{"formula": "BaHf2N5Sc2", "sg": "R-3m, rhombohedral", "xc": "r2SCAN", "unit cell volume (hexagonal axes) [Å³]": 390.6, "number of formula units Z": 3}
{"formula": "BeCd3Mg2Te6", "sg": "P3m1, trigonal", "xc": "PET-OMat-S (machine-learned potential)", "unit cell volume [Å³]": 401.9, "number of atoms in the cell": 12, "volume per atom [Å³]": 33.50}
{"formula": "As4Ni3Ti2", "sg": "P3m1, trigonal", "xc": "r²SCAN+rVV10", "unit cell volume [Å³]": 137.6, "number of formula units Z": 1, "volume per atom [Å³]": 15.29}
{"formula": "Ba2NbO6Ti", "sg": "P4/mmm, tetragonal", "xc": "SevenNet-0 (machine-learned potential)", "unit cell volume (Z = 1) [Å³]": 137.9}
{"formula": "GeS8Sc2Zr2", "sg": "C2/m, monoclinic", "xc": "r2SCAN", "unit cell volume (26 atoms) [Å³]": 604.0}
{"formula": "O6Ta2V", "sg": "P42/mnm, tetragonal", "xc": "HSE06", "unit cell volume (Z = 2) [Å³]": 208.3}
{"formula": "Ca2ZrHfO6", "sg": "R3m", "xc": "r2SCAN", "unit cell volume (hexagonal axes) [Å³]": 417.4, "number of atoms in the cell": 30, "volume per atom [Å³]": 13.91}
{"formula": "Sr4Te3Se", "sg": "Pm-3m", "xc": "PBEsol", "unit cell volume [Å³]": 277.7, "number of formula units Z": 1, "volume per atom [Å³]": 34.71}
{"formula": "HfNb2CN2", "sg": "Immm", "xc": "PBEsol", "unit cell volume (Z = 2) [Å³]": 132.3, "volume per atom [Å³]": 11.03}
{"formula": "Al6NbTa", "sg": "C2/m, monoclinic", "xc": "PET-OMat-S (machine-learned potential)", "unit cell volume (16 atoms) [Å³]": 256.2}
{"formula": "As2CdCs2K2", "sg": "R-3m, rhombohedral", "xc": "WC", "unit cell volume (hexagonal axes, 21 atoms) [Å³]": 878.9}
{"formula": "Cd3S5Se3Zn5", "sg": "P3m1, trigonal", "xc": "PBEsol", "unit cell volume [Å³]": 358.4, "number of formula units Z": 1}